Calculated properties

SevenNet-0 (machine-learned potential) run on HfTi2PtS8 in C2/m finished: volume of the unit cell = 492.7 Å³, number of atoms in the cell = 24
r2SCAN run on Ca3AuN in Pm-3m finished: volume of the unit cell = 110.9 Å³, number of formula units Z = 1, volume per atom = 22.18 Å³
r2SCAN run on Ge3C in P2/m finished: volume of the unit cell (8 atoms) = 140.3 Å³, volume per atom = 17.54 Å³
PBEsol run on YGe2 in P6/mmm finished: volume of the unit cell (3 atoms) = 62.83 Å³
PBEsol run on ScNiGa in Imma finished: volume of the unit cell (12 atoms) = 177.2 Å³
SevenNet-0 (machine-learned potential) run on Cs2Cd2Br3F3 in R-3m finished: volume of the unit cell (hexagonal axes, Z = 3) = 807.9 Å³
r2SCAN run on Cd2ZnSe3 in I-4m2 finished: volume of the unit cell = 320.7 Å³, number of formula units Z = 2, volume per atom = 26.72 Å³
PET-OMAD-S (machine-learned potential) run on CaCdO2 in P4/mmm finished: volume of the unit cell (Z = 1) = 52.84 Å³
r2SCAN run on Ca4YScTe6 in C2/m finished: volume of the unit cell (24 atoms) = 728.4 Å³, volume per atom = 30.35 Å³
HSE06 run on KMgBi in P4/nmm finished: volume of the unit cell (Z = 2) = 189.9 Å³
r²SCAN+rVV10 run on WOBr3 in P-1 finished: volume of the unit cell (Z = 2) = 248.9 Å³
LDA run on AgBC4N4 in P-43m finished: volume of the unit cell = 176.6 Å³, number of atoms in the cell = 10
PBEsol run on Cs2AlF5 in P4/mmm finished: volume of the unit cell = 163.8 Å³, number of formula units Z = 1
PBEsol run on Ba2SrZrAl2O9 in P-3m1 finished: volume of the unit cell (15 atoms) = 186.2 Å³, volume per atom = 12.41 Å³
BLYP run on MnB2 in P6/mmm (remark: not the ground state) finished: volume of the unit cell (Z = 1) = 23.55 Å³
HSE03 run on Ag4Zn2Ga in Cmmm finished: volume of the unit cell = 247.6 Å³, number of formula units Z = 2
PBEsol run on SrAuBi in P63/mmc finished: volume of the unit cell = 173.9 Å³, number of atoms in the cell = 6
r²SCAN+rVV10 run on CuRuS3 in R-3c finished: volume of the unit cell (hexagonal axes, 60 atoms) = 954.6 Å³
PBE run on α-cristobalite SiO2 in P41212 finished: volume of the unit cell (12 atoms) = 184.3 Å³
PBEsol run on La2Ir in P-3m1 finished: volume of the unit cell (Z = 1) = 100.0 Å³
PET-OMat-S (machine-learned potential) run on wurtzite AlAs in P63mc finished: volume of the unit cell (4 atoms) = 94.23 Å³
r2SCAN run on Pt7Ag8Sn in R-3m finished: volume of the unit cell (hexagonal axes) = 786.2 Å³, number of formula units Z = 3, volume per atom = 16.38 Å³
PET-OMat-S (machine-learned potential) run on Sc4Pt3Ga in R-3m finished: volume of the unit cell (hexagonal axes) = 439.8 Å³, number of atoms in the cell = 24
optB86b-vdW run on HfV2H4 in I41/a finished: volume of the unit cell (28 atoms) = 226.0 Å³, volume per atom = 8.072 Å³
r²SCAN+rVV10 run on CsFeSnS3 in Fmmm finished: volume of the unit cell (Z = 8) = 1300 Å³
GFN1-xTB (tight binding) run on Ir finished: volume of the unit cell (4 atoms) = 60.91 Å³
PBE run on RbAgIn2Br8 in P-1 finished: volume of the unit cell = 405.2 Å³, number of atoms in the cell = 12
r2SCAN run on MnTe in Cmcm (remark: doubtful: it relaxed to a cell whose proportions differ from the given one's by over 8%) finished: volume of the unit cell = 197.3 Å³, number of formula units Z = 4
r2SCAN run on Sc2GeSb in R-3m finished: volume of the unit cell (hexagonal axes, 12 atoms) = 277.5 Å³
r2SCAN run on Ta2Mo3VC3 in P3m1 finished: volume of the unit cell (Z = 1) = 113.9 Å³
r2SCAN run on Mn2RuSi in F-43m finished: volume of the unit cell = 203.2 Å³, number of formula units Z = 4
r2SCAN run on SrAg2GeSe4 in I-4 finished: volume of the unit cell = 466.2 Å³, number of formula units Z = 2